First-principles data

compound & symmetry & method & result \\
\hline
AlAs$_3$Ga$_3$P & P3m1 & GFN1-xTB (tight binding) & unit-cell volume 184.0 Å³; number of formula units Z 1 \\
FeLi$_2$Pd$_3$ & P4/mmm & r2SCAN meta-GGA & cell volume 80.10 Å³; number of formula units Z 1 \\
SrZrPd4Ga4 & P4mm & PET-OMat-S (machine-learned potential) & cell volume 189.6 Å³; number of atoms in the cell 10 \\
Cd$_2$O$_5$Te & C2/c & r2SCAN meta-GGA & cell volume 411.8 Å³; number of formula units Z 4 \\
CuF$_6$Na$_2$Ni & P2$_1$/c & r2SCAN+U & conventional cell volume 228.8 Å³; number of atoms in the cell 20 \\
zinc fluorotitanate (ZnTiF$_6$) & C2/m & r2SCAN meta-GGA & conventional cell volume (16 atoms) 218.1 Å³ \\
NTe$_3$Y$_3$ & Pnma & r2SCAN+rVV10 & volume of the conventional unit cell (28 atoms) 766.1 Å³ \\
molybdenum hemicarbide (Mo$_2$C) & Pbcn & DFT-LDA & unit cell volume 144.1 Å³; number of formula units Z 4; volume per atom 12.01 Å³ \\
CGaNi$_3$ & Pm$\bar{3}$m & DFT (PBE) & volume of the conventional unit cell 54.20 Å³; number of atoms in the cell 5 \\
BN$_2$O$_6$P$_3$ & C2 & r2SCAN meta-GGA & conventional cell volume 276.2 Å³; number of formula units Z 2 \\
AsIn$_3$PSb & Imm2 & PET-OMAD-S (machine-learned potential) & unit cell volume 350.7 Å³; number of atoms in the cell 12 \\
AgAlMgTe$_3$ & Cm & DFT (PBEsol) & conventional cell volume (12 atoms) 373.2 Å³ \\
Zn2P2S6 & R-3 & r2SCAN+rVV10 & conventional cell volume (hexagonal axes) 591.0 Å³; number of atoms in the cell 30 \\
Co2Ni8Zn & C2/m & SevenNet-l3i5 (machine-learned potential) & cell volume (Z = 2) 242.4 Å³ \\
Ag$_4$Mg$_5$Pd & P4/mmm & r2SCAN meta-GGA & cell volume 175.7 Å³; number of atoms in the cell 10 \\
AuPdSb$_2$ & P$\bar{3}$m1 & DFT (PBEsol) & volume of the conventional unit cell 86.83 Å³; number of atoms in the cell 4 \\